Computed values

Formula	Symmetry	System	Method	Calculated band gap [eV]
hafnium zirconium zinc nitride (HfZrZnN)	C2/m	2 + 2 superlattice	HSE06	0.00